Calculated properties

Crystal & Space group & Method & Result \\
\hline
Zn3InGaO6 & No. 160 & DFT (LDA) & cell volume (hexagonal axes, 33 atoms) 380.7 Å³ \\
Ca8Pd5AuZn2 & No. 42 & r²SCAN+rVV10 & cell volume 1531 Å³; number of formula units Z 4 \\
Ca4PdPt2 & No. 166 & DFT-r2SCAN & unit cell volume (hexagonal axes, Z = 3) 501.7 Å³; volume per atom 23.89 Å³ \\
InAlBi2 & No. 160 & DFT-HSE06 & cell volume V (hexagonal axes) 843.7 Å³; number of atoms in the cell 24 \\